DFT results

| formula | symmetry | system | functional | largest displacement magnitude among host-lattice atoms [angstrom] |
|---|---|---|---|---|
| monoclinic Sn2Ge4SeTe5 | Pm | neutral tin self-interstitial (Sn_i), 48-atom host supercell | r2SCAN | 2.443 |